According to r2SCAN+U, pyrochlore calcium pyroantimonate has a net magnetic moment μ of 0.00 μ_B/atom.
At the HSE06 level, VMn2O5 (#15) shows an average altermagnetic spin splitting (HSE06) of 0.084 eV.
At the r²SCAN level, Sn2InBa8 (#71) shows a plasma energy ħω_p of 1.32 eV, a square root of the mean-square Fermi velocity of 2.74 ×10⁵ m/s, a resistivity–mean free path product (ρλ) of 83.2 ×10⁻¹⁶ Ω m², a lowest plasma frequency ω_p of 0.83 eV, a max. plasma freq. of 1.92 eV and a resistivity × MFP along the best axis of 42.3 ×10⁻¹⁶ Ω m².
According to r²SCAN, OsPbO3 (#227) has a Pb 6s partial density of states at the Fermi level per eV per Pb atom of 0.040, a Pb 6p partial density of states at the Fermi level per eV per Pb atom of 0.33, an Os 5d partial density of states at the Fermi level per eV per Os atom of 1.42 and an O 2p partial density of states at the Fermi level per eV per O atom of 0.16.
At the r2SCAN0+SOC level, CdCs2Cl2Br2 (#139) shows a calculated band gap of 5.08 eV.
According to HSE06, ZrRuIrSi2 (I-4m2) (on the lattice of ZrRuCoSi2) has a DOS near E_F (about ±0.2 eV) of 0.291 states/eV per atom.
According to r2SCAN+U, MnZnF4 (#15) has an average QTAIM atomic volume of Zn of 8.8 Å³, an average QTAIM atomic volume of Mn of 10.1 Å³ and an average QTAIM atomic volume of F of 12.7 Å³.
At the r²SCAN level, ZnEu (#221) shows a fractional change in magnetic moment per fractional change in volume of 0.05 and a modulus of hydrostatic compression of 37.1 GPa.